Simulation summary

Y$_{2}$AlTe in Cmcm by r2SCAN+rVV10 -> permittivity at 633 nm (ε1) 0.23, permittivity at 633 nm (ε2) 12
SrYPt$_{4}$ in F$\bar{4}$3m by r2SCAN -> permittivity at 633 nm (ε1) 0.75, permittivity at 633 nm (ε2) 22
ZrTa$_{8}$Nb$_{2}$ in C2/m by r2SCAN -> permittivity at 633 nm (ε1) -5.2, permittivity at 633 nm (ε2) 8.3
Sc$_{2}$IrGa in Fm$\bar{3}$m by r2SCAN -> permittivity at 633 nm (ε1) -1.2, permittivity at 633 nm (ε2) 8.1
FeCo5 in P4/mmm by r2SCAN -> permittivity at 633 nm (ε1) -8.8, permittivity at 633 nm (ε2) 23
SrHf4S8 in R-3m by r2SCAN -> permittivity at 633 nm (ε1) 4.5, permittivity at 633 nm (ε2) 0.17
La8ZnIn2 in C2/m by r2SCAN -> permittivity at 633 nm (ε1) -8.8, permittivity at 633 nm (ε2) 25
Y$_{2}$ScIn$_{9}$ in P4/mmm by r2SCAN -> permittivity at 633 nm (ε1) -18, permittivity at 633 nm (ε2) 30